First-principles data

| Crystal | Space group | Theory | Result |
|---|---|---|---|
| BaCu2Al3 | P6/mmm | PBEsol | atomic volume 18.7 Å3/atom |
| tetragonal YVPd6 | P4/mmm | r2SCAN | principal EFG component V_zz at the Y site 0.50 ×10²¹ V/m²; asymmetry parameter of the electric field gradient at Y 0.00; principal EFG component V_zz at the V site -2.33 ×10²¹ V/m²; asymmetry parameter of the electric field gradient at V 0.00; modulus of the vanadium nuclear quadrupole coupling e²Qq/h 2.93 MHz; highest NQR transition frequency for V 0.629 MHz |
| antiperovskite Sr3PbO | - | SevenNet-l3i5 (machine-learned potential) | wavenumber of the lowest-lying optical phonon at the Brillouin zone centre (negative if imaginary) 62.72 cm^-1 |
| CoSn2 | I4/mcm | LDA | near-Fermi-level density of states (DOS, window half-width ≈ 0.4 eV) 0.609 states/eV per atom |
| rhombohedral BiMg2GaO6 | R3 | HSE06 | calculated energy gap 2.71 eV |
| triclinic InPO4·H2O | P-1 | HSE06 | calculated smallest direct band-gap energy E_g,dir 5.68 eV; calculated E_gap with SO coupling 5.54 eV |
| Cs2Be2S3 | C2/c | HSE06 | calculated smallest direct band-gap energy E_g,dir 4.49 eV; calculated E_gap with SO coupling 4.39 eV |
| monoclinic Cu2P3O10 | P21/m | r2SCAN | Cu 3d PDOS per atom integrated over occupied states 9.0; DOS-weighted average of E − E_F over occupied Cu 3d states -3.17 eV; P 3p PDOS per atom integrated over occupied states 1.1; DOS-weighted average of E − E_F over occupied P 3p states -6.26 eV; O 2p PDOS per atom integrated over occupied states 5.0; DOS-weighted average of E − E_F over occupied O 2p states -3.88 eV |